P4/mmm Sr2Nb5O9(001) on P42/nmc HgI2(001) | r2SCAN+rVV10 (remark: this method failed a lab check: work of separation) | ideal work of separation (W_sep): 1.52 J/m^2
trigonal ordered Ga₀.₅Al₀.₅N [#156] | r2SCANh | average volume per atom: 10.8 A^3/atom
monoclinic WLaBO₆ [#4] | HSE06 hybrid DFT | calculated Eg^dir: 5.79 eV
cubic Bi₄Au₃La₃ [#220] | r2SCAN+rVV10 | constant-volume specific heat capacity at 298 K: 0.133 J/g·K
trigonal SnAg₆Sr₂ [#164] | r2SCAN meta-GGA | ρλ figure of merit along the worst transport axis: 22.9 ×10⁻¹⁶ Ω m²
RaPb2Se3 [Immm] | r2SCAN+rVV10 shifted to the HSE06 gap | refractive index for 589 nm light polarised parallel to the a-axis: 3.71 | RI at 589 nm (along b): 4.73 | refractive index at 589 nm for light polarized along c: 3.68
monoclinic AlCo₄Fe (101) surface [#12], slab: large | RPBE | RPBE-calculated oxygen adsorption energy ΔE_O*: -0.42 eV
monoclinic VMo₂S₆ [#12] | r2SCAN+rVV10 | average volume per atom: 18.5 A^3/atom
Ge3Sb2O9 [P63/m] | r2SCAN+rVV10 | modulus of elasticity in shear: 30.2 GPa | E: 73.8 GPa | negative ratio of transverse to axial strain: 0.22 | ρ_calc: 4.88 g/cm³ | K: 43.6 GPa | A^U: 0.71
elpasolite AlLiK₂F₆ | r2SCAN meta-GGA | conduction-band density-of-states effective mass: 0.56 m_e | effective density of states for electrons at T = 300 K: 1.1e+19 cm^-3 | energy separation between the two lowest conduction bands: 2.17 eV | effective mass (holes): 4.2 m_e | density of states effective mass of holes: 15 m_e | VB effective density of states at 300 K: 1.4e+21 cm^-3
Ac2SH4 [R-3m] | r2SCAN meta-GGA | orientationally averaged effective hole mass (harmonic average): 0.440 m_e | arithmetic mean of the Voigt and Reuss shear moduli: 41.75 GPa | Young's modulus (Voigt–Reuss–Hill average): 103.9 GPa | elastic tensor component C11: 145.3 GPa | elastic tensor component C12: 41.74 GPa
monoclinic InTl₂CsBr₄ [#10], on the lattice of RbTl2InBr4 | DD-r2SCANH | calculated electronic band gap: 3.51 eV
tetragonal Eu₂HFCl₂ [#115], 1 + 1 superlattice | SevenNet-0 (machine-learned potential) | arithmetic mean of the Voigt and Reuss shear moduli: 21.72 GPa | Young's modulus (Voigt–Reuss–Hill average): 56.05 GPa | Γ-point frequency of the computational cell's topmost phonon branch: 905.2 cm^-1 | Poisson's ratio from the Hill-averaged bulk and shear moduli: 0.290 | polycrystalline longitudinal sound velocity: 3.611 km/s | aggregate shear-wave velocity VS: 1.963 km/s
cubic RuMgEuH₆ [#216] | r2SCAN meta-GGA | max. NQR freq. (H): 0.049 MHz
cubic CrNaRb₂Cl₆ [#225], substitutional Ti on the Cr site (Ti_Cr), 1 in 4 | BEEF-vdW (remark: doubtful: it includes the strain energy of another functional's geometry) | substitutional energy: -1.84 eV
anorpiment (arsenic(III) sulfide) [#2], (001) surface, outermost layer S, subsurface As, S, As, S and S, from the bulk band edges | r2SCAN+rVV10 | surface electron affinity χ: 3.69 eV